Formula, Space group, System, Theory, Remark, Formation energy with the Fermi level at midgap [eV]
GaAl2N3, Cm, "Al-on-Ga antisite defect (Al_Ga), Wyckoff position 2a at (0, 0, 0), chemical potentials most favourable to the defect", r2SCAN with HSE06 band edges, "Its formation energy is below zero at every Fermi level, so either the crystal takes up this defect in bulk, or a competing phase that would limit it isn't listed", -0.11
ZnRh2Se4, Fd-3m, "native Se interstitial (Se_i), at the chemical potential limit most favorable to the defect", r2SCAN with HSE06 band edges, further charges may be stable, 2.65
TaI2Cl2, Immm, "I monovacancy (V_I), 4j site at (0.5, 0, 0.19), in equilibrium with the host's decomposition products", r2SCAN+rVV10 with HSE06 band edges, further charges may be stable, 1.29
Ag2CuPSe4, I-4, "Ag monovacancy (V_Ag), 2c site (0, 0.5, 0.25), most favorable growth conditions for this defect", r2SCAN with HSE06 band edges, -, -0.12
diyttrium tritelluride, R-3m, "Y-site Hf (Hf_Y), at the chemical potential limit most favorable to the defect", r2SCAN+rVV10 with HSE06 band edges, further charges may be stable, 0.60
cubic cuprous nitride, -, "N monovacancy (V_N), assuming phase equilibrium with the bulk decomposition products", r2SCAN with HSE06 band edges, -, 0.70
Sc2W3O12, Pbcn, "interstitial Sc, in the growth that favours it most", r2SCAN with HSE06 band edges, further charges may be stable, 1.23
Bi3SbTe6, R-3m, "interstitial H, in the growth that favours it most", r2SCAN+rVV10 with HSE06 band edges, further charges may be stable, 1.54
Cu2CdGeSeS3, Cm, "Cd monovacancy (V_Cd), at the chemical potential limit most favorable to the defect", r2SCAN with HSE06 band edges, further charges may be stable, 1.06
BaInGaF6, P3m1, "F-site O (O_F), defect at 3d (0.83, 0.17, 0.47), synthesis conditions under which it forms most readily", r2SCAN with HSE06 band edges, -, 0.61
RbZn2(HPO4)(PO4), P-1, "Zn-site Al (Al_Zn), most favourable growth environment for this defect, position 2i, (x, y, z) = (0.11, 0.12, 0.77)", r2SCAN with HSE06 band edges, -, 0.47
Hf3Ni4Bi4, I-42m, "interstitial H, in the growth that favours it most", r2SCAN with HSE06 band edges, -, 1.12
stannite CuZn2InS4, -, "In-site Mg (Mg_In), at the chemical potential limit most favorable to the defect", r2SCAN with HSE06 band edges, further charges may be stable, 0.23
Zn2WO4, C2/c, "interstitial Zn, in the growth that favours it most", r2SCAN with HSE06 band edges, further charges may be stable, 1.57
reidite (zirconium(IV) silicate), -, "Si-site Al (Al_Si), at the chemical potential limit most favorable to the defect", r2SCAN with HSE06 band edges, -, -0.28
C6H12O2, P-1, "H vacancy, site 2i at 0.13 0.22 0.2, in equilibrium with the phases into which the crystal would decompose", r2SCAN+rVV10 with HSE06 band edges, -, 1.70
Bi2O2(TeO3), Aem2, "Pb on Bi's site, site 4c at 0.38 0.25 0.48, in the growth that favours it most", r2SCAN+rVV10 with HSE06 band edges, further charges may be stable, 0.63
AgZn2GaSe4, I-42m, "Se vacancy, in the growth that favours it most", r2SCAN with HSE06 band edges, -, 2.15
Bi2S6O21, P-1, "O monovacancy (V_O), most favourable growth environment for this defect, position 2i, (x, y, z) = (0.23, 0.7, 0.03)", r2SCAN with HSE06 band edges, further charges may be stable, 0.22
olivine-type Mg2GeSe4, -, "native Ge interstitial (Ge_i), at the chemical potential limit most favorable to the defect", r2SCAN with HSE06 band edges, further charges may be stable, 2.02
2H-MoS2, P63/mmc, "Na on Mo's site, in the growth that favours it most", r2SCAN+rVV10 with HSE06 band edges, further charges may be stable, 4.18
yttrium metaborate, Ibam, "Y-site Zr (Zr_Y), at the chemical potential limit most favorable to the defect", r2SCAN with HSE06 band edges, -, 0.74
MgGeAs2, I-42d, "As on Ge's site, in the growth that favours it most", r2SCAN with HSE06 band edges, -, 1.04
Zn4P6N12S, I-43m, "Zn vacancy, in equilibrium with the phases into which the crystal would decompose", r2SCAN with HSE06 band edges, -, 1.79
ordered AlSb0.75As0.25, P-43m, "Al-site Dy (Dy_Al), at the chemical potential limit most favorable to the defect", r2SCAN+rVV10 with HSE06 band edges, -, 2.15
C21H14BrClN2, P-1, "C monovacancy (V_C), 2i site, fractional coordinates 0.44, 0.21, 0.17, in equilibrium with the competing phases the host would decompose into", r2SCAN+rVV10 with HSE06 band edges, further charges may be stable, 0.87
Na3DyCl6, P21/c, "Dy on Na's site, site 4e at 0.21 0.09 0.74, in the growth that favours it most", r2SCAN+rVV10 with HSE06 band edges, -, -2.09
Cd8Te7Se, F-43m, "Li on Cd's site, site 16e at 0.62 0.62 0.62, in the growth that favours it most", r2SCAN+rVV10 with HSE06 band edges, -, 0.34
SbAsSe3, Pnma, "Se-site N (N_Se), 4c site (0.3, 0.25, 0.71), most favorable growth conditions for this defect", r2SCAN+rVV10 with HSE06 band edges, -, 2.47
ZnBeTe2, Pmn21, "Te monovacancy (V_Te), Wyckoff position 2a at (0, 0.86, 0.23), chemical potentials most favourable to the defect", r2SCAN+rVV10 with HSE06 band edges, further charges may be stable, 2.66
YZnAsO, P4/nmm, "Y-site Zr (Zr_Y), at the chemical potential limit most favorable to the defect", r2SCAN with HSE06 band edges, further charges may be stable, 0.91
CdZn2Te3, Cc, "H interstitial (H_i), at the chemical potential limit most favorable to the defect", r2SCAN+rVV10 with HSE06 band edges, -, 2.23